| Formula | Symmetry | Theory | Result |
|---|---|---|---|
| CaScB4 | P6/mmm | PET-OMat-S (machine-learned potential) | unit cell volume 66.69 Å³; number of formula units Z 1; volume per atom 11.11 Å³ |
| LiBeB3N4 | R3m | PBE | conventional cell volume (hexagonal axes) 278.6 Å³; number of formula units Z 3; volume per atom 10.32 Å³ |
| Sn2ZrTiS4Se4 | C2/m | optB88-vdW | volume of the conventional unit cell 586.0 Å³; number of formula units Z 2 |
| TaNi3 | Pm-3m | SevenNet-l3i5 (machine-learned potential) | cell volume V (Z = 1) 49.62 Å³ |
| Ga3AlP2As2 | P3m1 | r2SCAN | unit-cell volume 172.3 Å³; number of formula units Z 1; volume per atom 21.53 Å³ |
| Al4SiO8 | C2/m | rigid-ion Morse (force field) | cell volume (26 atoms) 240.1 Å³ |
| Y2NS | R3m | AM05 | cell volume V (hexagonal axes) 208.5 Å³; number of formula units Z 3; volume per atom 17.37 Å³ |
| Re3P | I-42m | PBEsol | volume of the conventional unit cell 440.8 Å³; number of atoms in the cell 32 |
| NaLaTi2O6 | Fm-3m | SevenNet-0 (machine-learned potential) | conventional cell volume (40 atoms) 475.3 Å³ |
| Ra2BaTiO5 | P4mm | r2SCAN | cell volume V (Z = 1) 157.5 Å³; volume per atom 17.50 Å³ |
| CaCuP | P63/mmc | PET-MAD-S 1.6 (machine-learned potential) | volume of the conventional unit cell (6 atoms) 109.7 Å³; volume per atom 18.29 Å³ |
| Mo4SSe7 | P3m1 | PBE+D3(BJ) | conventional cell volume 232.3 Å³; number of formula units Z 1 |
| cinnabar (HgS) | P3221 | LDA | conventional cell volume (Z = 3) 131.1 Å³ |
| LuBeF5 | Pnma | r2SCAN | unit cell volume (28 atoms) 492.0 Å³; volume per atom 17.57 Å³ |
| Pb2SnSe2Te | I4/mmm | LDA | unit cell volume 342.1 Å³; number of atoms in the cell 12 |
| AgTaSb2Te6 | P-1 | r2SCAN+rVV10 | cell volume V (Z = 8) 2403 Å³; volume per atom 30.04 Å³ |